* amorphous 49.3La2O3·50.7ZrO2: r2SCAN+rVV10 (remark: a learned potential made the glass) average BEC of La 4.15 e, average BEC of O -2.63 e, average BEC of Zr 4.88 e
* a-In5Se95: r2SCAN+rVV10 (remark: a learned potential made the glass) average BEC of In 2.69 e, average BEC of Se -0.12 e
* amorphous 64.5In2O3·17.3Ga2O3·18.2SiO2: r2SCAN+rVV10 (remark: a learned potential made the glass) average BEC of Ga 2.95 e, average BEC of In 3.26 e, average BEC of O -2.07 e, average BEC of Si 3.29 e
* a-Hf0.37La0.31Al0.25Zr0.07O1.209N0.341: r2SCAN+rVV10 (remark: a learned potential made the glass) average BEC of Al 2.77 e, average BEC of Hf 4.53 e, average BEC of La 4.18 e, average BEC of N -2.95 e, average BEC of O -2.49 e, average BEC of Zr 4.74 e